Computed values

| compound | symmetry | theory | result |
|---|---|---|---|
| hexagonal GeNSn2 | P63/mmc, no. 194 | MACE-MPA-0 (machine-learned potential) | formation energy 0.42 eV per atom |
| cubic AlFeNbRu | F-43m, no. 216 | DFT (r2SCAN) | Nb 4d orbital occupancy per atom 4.1; occupied Nb 4d band center relative to the valence band maximum -3.17 eV; Fe 3d orbital occupancy per atom 7.0; occupied Fe 3d band center relative to the valence band maximum -1.58 eV; Ru 4d orbital occupancy per atom 7.4; occupied Ru 4d band center relative to the valence band maximum -2.94 eV |